Calculated properties

Compound; Space group; Theory; Result
WFe2Ni2; C2/m; r2SCAN meta-GGA; "electric field gradient (EFG) V_zz at tungsten nuclei 4.18 ×10²¹ V/m²; electric field gradient asymmetry η at the tungsten nucleus 0.02; electric field gradient (EFG) V_zz at iron nuclei 1.60 ×10²¹ V/m²; electric field gradient asymmetry η at the iron nucleus 0.43; electric field gradient (EFG) V_zz at nickel nuclei -1.67 ×10²¹ V/m²; electric field gradient asymmetry η at the nickel nucleus 0.28"
C12H12CdCl2N2; C2/c; r²SCAN+rVV10; "electric field gradient (EFG) V_zz at nitrogen nuclei -7.69 ×10²¹ V/m²; electric field gradient asymmetry η at the nitrogen nucleus 0.17; absolute value of eQV_zz/h at the nitrogen nucleus 3.80 MHz; highest-frequency N NQR line 3.01 MHz; electric field gradient (EFG) V_zz at cadmium nuclei 8.13 ×10²¹ V/m²; electric field gradient asymmetry η at the cadmium nucleus 0.29"
Sc5Bi; Cmmm; r2SCAN meta-GGA; "electric field gradient (EFG) V_zz at bismuth nuclei 12.6 ×10²¹ V/m²; electric field gradient asymmetry η at the bismuth nucleus 0.13; absolute value of eQV_zz/h at the bismuth nucleus 129 MHz; highest-frequency Bi NQR line 21.5 MHz"
CsRbGa2As2O7; Imm2; r2SCAN meta-GGA; "electric field gradient (EFG) V_zz at cesium nuclei 13.6 ×10²¹ V/m²; electric field gradient asymmetry η at the cesium nucleus 0.69; absolute value of eQV_zz/h at the cesium nucleus 1.12 MHz; highest-frequency Cs NQR line 0.229 MHz; electric field gradient (EFG) V_zz at rubidium nuclei 5.19 ×10²¹ V/m²; electric field gradient asymmetry η at the rubidium nucleus 0.27"
MgCu4Zn2; I4/mmm; r2SCAN meta-GGA; "electric field gradient (EFG) V_zz at magnesium nuclei -0.14 ×10²¹ V/m²; electric field gradient asymmetry η at the magnesium nucleus 0.00; absolute value of eQV_zz/h at the magnesium nucleus 0.653 MHz; highest-frequency Mg NQR line 0.196 MHz; electric field gradient (EFG) V_zz at copper nuclei 2.45 ×10²¹ V/m²; electric field gradient asymmetry η at the copper nucleus 0.87"
ScPd9Ga2; P4/mmm; r2SCAN meta-GGA; "electric field gradient (EFG) V_zz at scandium nuclei -0.02 ×10²¹ V/m²; electric field gradient (EFG) V_zz at gallium nuclei -0.17 ×10²¹ V/m²; electric field gradient asymmetry η at the gallium nucleus 0.00; absolute value of eQV_zz/h at the gallium nucleus 0.710 MHz; highest-frequency Ga NQR line 0.355 MHz"
Ag2Au2In; C2/m; r2SCAN meta-GGA; "electric field gradient (EFG) V_zz at indium nuclei 1.03 ×10²¹ V/m²; electric field gradient asymmetry η at the indium nucleus 0.95; absolute value of eQV_zz/h at the indium nucleus 19.3 MHz; highest-frequency In NQR line 2.97 MHz"
Ni15PdAl4; P4/mmm; r2SCAN meta-GGA; "electric field gradient (EFG) V_zz at palladium nuclei -1.33 ×10²¹ V/m²; electric field gradient asymmetry η at the palladium nucleus 0.00; absolute value of eQV_zz/h at the palladium nucleus 21.2 MHz; highest-frequency Pd NQR line 6.35 MHz"